Calculated properties

compound & space group & system & functional & result \\
\hline
rock-salt PbSe(1 0 0) & Fm$\bar{3}$m & PbSe termination above PbSe & r²SCAN+rVV10 & surface relaxation Δz of the outer Pb atoms (relative to the slab center, outward positive) -0.09 Å; surface relaxation Δz of the outer Se atoms (relative to the slab center, outward positive) -0.05 Å \\
Co(BF4)F & C2/c & (100) surface, ending in F over F and CoBF & r²SCAN+U & surface relaxation Δz of the outer F atoms (relative to the slab center, outward positive) 0.01 Å \\
Ba3CaBi2O9 & P-3m1 & (0001) surface, ending in half a plane of Ca over Ba & r²SCAN & surface relaxation Δz of the outer Ca atoms (relative to the slab center, outward positive) -0.24 Å \\
SrAl$_2$Si$_2$(0001) & P$\bar{3}$m1 & a half layer of Sr termination above Si & r²SCAN & surface relaxation Δz of the outer Sr atoms (relative to the slab center, outward positive) -0.34 Å \\
Ba$_3$Bi$_2$O$_7$(1 1 0) & I4/mmm & a half layer of O termination above Ba$_3$Bi$_2$O$_3$ & r²SCAN & surface relaxation Δz of the outer O atoms (relative to the slab center, outward positive) -0.64 Å \\
ordered Ba$_{0.5}$Sr$_{0.5}$O$_2$(0 1 0) & C2/m & BaSrO$_4$ termination above BaSrO$_4$ & r²SCAN & surface relaxation Δz of the outer Ba atoms (relative to the slab center, outward positive) 0.03 Å; surface relaxation Δz of the outer Sr atoms (relative to the slab center, outward positive) -0.20 Å \\
KCuNpS$_3$(0 1 0) & Cmcm & K termination above 2 S & r²SCAN & surface relaxation Δz of the outer K atoms (relative to the slab center, outward positive) -0.41 Å \\
BeP$_2$O$_6$(1 1 0) & C222$_1$ & O termination above O, P, O and BePO & r²SCAN & surface relaxation Δz of the outer O atoms (relative to the slab center, outward positive) 0.00 Å \\